Calculated properties

* Heusler GaMnCo2, uniaxial strain ε = +1.6% along [110]: DFT-PBEsol lowest optical phonon frequency at Γ (imaginary shown as negative) 223.1 cm-1
* Zn3Hg2S5 [R3m, No. 160]: DFT (r2SCAN) lowest optical phonon frequency at Γ (imaginary shown as negative) 17.62 cm-1, basal-plane (⊥ c) lattice thermal conductivity at T = 300 K 1.543 W/m·K, direction-averaged lattice contribution to the thermal conductivity at 300 K with every element isotopically pure 1.160 W/m·K
* BiScBa2O6 [R-3, No. 148]: MACE-MPA-0+D3(BJ) (machine-learned potential) lowest optical phonon frequency at Γ (imaginary shown as negative) 15.92 cm-1
* paramontroseite VO2, (010) plane strained biaxially by +2.4%, remaining dimensions unchanged: DFT-PBEsol lowest optical phonon frequency at Γ (imaginary shown as negative) 58.55 cm-1
* CaMo2O5 [P21/m], +3% biaxial strain in the (100) plane, other dimensions held: DFT (r2SCAN) lowest optical phonon frequency at Γ (imaginary shown as negative) -115.9 cm-1
* AlSc3In2N6 [Pm, No. 6]: MACE-MPA-0+D3(BJ) (machine-learned potential) lowest optical phonon frequency at Γ (imaginary shown as negative) 110.8 cm-1
* P [R-3m]: HSE06+D3 lowest optical phonon frequency at Γ (imaginary shown as negative) 23.87 cm-1
* MnNb7 [I4/mmm, No. 139]: DFT (r2SCAN) lowest optical phonon frequency at Γ (imaginary shown as negative) 111.0 cm-1
* NaIrSe2 [P-3m1]: GAM lowest optical phonon frequency at Γ (imaginary shown as negative) 103.7 cm-1
* WNa3O3F3 [R3, No. 146], uniaxial strain ε = -1.2% along [0001]: DFT (r2SCAN) lowest optical phonon frequency at Γ (imaginary shown as negative) 128.5 cm-1, mean electronic dielectric constant ε_∞ 2.399, directionally averaged long-wavelength refractive index 1.549, birefringence (n_e − n_o) -0.082
* As2SnSe5 [P1, No. 1]: r²SCAN+D3(BJ) lowest optical phonon frequency at Γ (imaginary shown as negative) 43.51 cm-1, mean electronic dielectric constant ε_∞ 6.858, directionally averaged long-wavelength refractive index 2.619
* W4Zn3CdO16 [P2, No. 3], +2% (100) biaxial strain: DFT-PBEsol lowest optical phonon frequency at Γ (imaginary shown as negative) 59.63 cm-1, mean electronic dielectric constant ε_∞ 5.233, directionally averaged long-wavelength refractive index 2.288
* InGa5As6 [P31m], +1.5% uniaxial strain along [11-20]: MACE-MPA-0 (machine-learned potential) lowest optical phonon frequency at Γ (imaginary shown as negative) 54.68 cm-1
* Zn3BeTe4 [P-4m2, No. 115], +1.2% (100) biaxial strain: DFT-PBEsol lowest optical phonon frequency at Γ (imaginary shown as negative) 49.06 cm-1, mean electronic dielectric constant ε_∞ 8.651, directionally averaged long-wavelength refractive index 2.941
* Al2Nb [P6/mmm, No. 191]: hybrid DFT (HSE06) lowest optical phonon frequency at Γ (imaginary shown as negative) 116.0 cm-1
* NaKAsH [P3m1, No. 156]: PET-OMat-S (machine-learned potential) lowest optical phonon frequency at Γ (imaginary shown as negative) 55.41 cm-1
* LiO [P-62m, No. 189], at p = 9 GPa: DFT-PBEsol lowest optical phonon frequency at Γ (imaginary shown as negative) 150.7 cm-1, direction-averaged lattice contribution to the thermal conductivity at 300 K 13.47 W/m·K, basal-plane (⊥ c) lattice thermal conductivity at T = 300 K 13.00 W/m·K, κ_L,c(300 K) 14.43 W/m·K, direction-averaged lattice contribution to the thermal conductivity at 300 K with every element isotopically pure 13.56 W/m·K
* Sc2PSb [P4/mmm, No. 123]: DFT (r2SCAN) lowest optical phonon frequency at Γ (imaginary shown as negative) 94.45 cm-1
* AlIn5As6 [P3m1, No. 156]: DFT-PBEsol lowest optical phonon frequency at Γ (imaginary shown as negative) 27.93 cm-1
* AlAg2O4 [I4_1/a, No. 88]: MACE-MPA-0 (machine-learned potential) lowest optical phonon frequency at Γ (imaginary shown as negative) -173.7 cm-1
* Ga3CuAs2Se2 [P-4m2, No. 115]: MACE-MPA-0 (machine-learned potential) lowest optical phonon frequency at Γ (imaginary shown as negative) 54.45 cm-1
* TaMo6 [R-3m], -1% biaxial strain in the (0001) plane: DFT (r2SCAN) lowest optical phonon frequency at Γ (imaginary shown as negative) 158.0 cm-1
* Mo2WS2Se4 [Cm, No. 8], uniaxial strain ε = +2.4% along [010]: GFN1-xTB (tight binding) lowest optical phonon frequency at Γ (imaginary shown as negative) 78.51 cm-1
* InY2CaN [P4/mmm, No. 123]: DFT (LDA) lowest optical phonon frequency at Γ (imaginary shown as negative) 90.50 cm-1
* As2O3 [P31c, No. 159], at p = 10 GPa: DFT (r2SCAN) lowest optical phonon frequency at Γ (imaginary shown as negative) 83.83 cm-1, mean electronic dielectric constant ε_∞ 5.221, directionally averaged long-wavelength refractive index 2.285; vs measured: As2O3 (claudetite) at ambient pressure: refractive index = 1.92 (at 589 nm, anisotropic crystal)
* RuCr4 [I4/m, No. 87], +1% (001) biaxial strain: hybrid DFT (HSE06) lowest optical phonon frequency at Γ (imaginary shown as negative) 170.2 cm-1
* WMoPt4 [P4/mmm], +1.6% uniaxial strain along [001]: EAM (force field) lowest optical phonon frequency at Γ (imaginary shown as negative) 45.15 cm-1
* WGe2 [I4/mmm, No. 139], uniaxial strain ε = -1% along [110]: PET-MAD-S 1.6 (machine-learned potential) lowest optical phonon frequency at Γ (imaginary shown as negative) 166.7 cm-1
* ZnHgSeTe [P3m1], -3% biaxial strain in the (001) plane: DFT-PBEsol lowest optical phonon frequency at Γ (imaginary shown as negative) 18.40 cm-1
* TaRb2Br6 [Fm-3m, No. 225]: PET-MAD-S 1.6 (machine-learned potential) lowest optical phonon frequency at Γ (imaginary shown as negative) 11.99 cm-1
* SnCu5 [R32, No. 155]: HSEsol lowest optical phonon frequency at Γ (imaginary shown as negative) 86.73 cm-1
* InGa2AsSb2 [P3m1], -4.5% biaxial strain in the (10-10) plane: MACE-MPA-0 (machine-learned potential) lowest optical phonon frequency at Γ (imaginary shown as negative) 32.18 cm-1